Computed values

We ran r2SCAN + spin-orbit coupling on monoclinic Tl2Ag2ThTe4 in C2/m and found that its spin-splitting energy ΔE (VB) is 0.00 meV, its valence-band spin-splitting constant is 0.00 eV Å, its SOC-induced conduction-band spin splitting is 0.00 meV and its spin-splitting coefficient α for conduction electrons is 0.00 eV Å.
When monoclinic C12H11N5O in P2_1 is calculated with r2SCAN + spin-orbit coupling, the spin-splitting energy ΔE (VB) is 0.00 meV and the SOC-induced conduction-band spin splitting is 0.00 meV.
When monoclinic ZnBe2Cl6 in C2/c is calculated with r2SCAN + spin-orbit coupling, the spin-splitting energy ΔE (VB) is 0.00 meV, the valence-band spin-splitting constant is 0.00 eV Å, the SOC-induced conduction-band spin splitting is 0.00 meV and the spin-splitting coefficient α for conduction electrons is 0.00 eV Å.
We ran r2SCAN + spin-orbit coupling on cubic Cs3BiSe3 in P2_13 and found that its spin-splitting energy ΔE (VB) is 4 meV, its SOC-induced conduction-band spin splitting is 16 meV and its spin-splitting coefficient α for conduction electrons is 0.17 eV Å.
We ran r2SCAN + spin-orbit coupling on AuAlSe2 in P42/m and found that its spin-splitting energy ΔE (VB) is 0.00 meV, its valence-band spin-splitting constant is 0.00 eV Å, its SOC-induced conduction-band spin splitting is 0.00 meV and its spin-splitting coefficient α for conduction electrons is 0.00 eV Å.
When rhombohedral Zn3GaRhO6 in R3m is calculated with r2SCAN + spin-orbit coupling, the spin-splitting energy ΔE (VB) is 0.00 meV and the SOC-induced conduction-band spin splitting is 0.00 meV.
When monoclinic CsRb2LaBr6 in P2_1/c is calculated with r2SCAN + spin-orbit coupling, the spin-splitting energy ΔE (VB) is 0.00 meV, the valence-band spin-splitting constant is 0.00 eV Å, the SOC-induced conduction-band spin splitting is 0.00 meV and the spin-splitting coefficient α for conduction electrons is 0.00 eV Å.
We ran r2SCAN + spin-orbit coupling on Rb2CuBr5 in I4mm and found that its spin-splitting energy ΔE (VB) is 63 meV, its valence-band spin-splitting constant is 0.32 eV Å and its SOC-induced conduction-band spin splitting is 19 meV.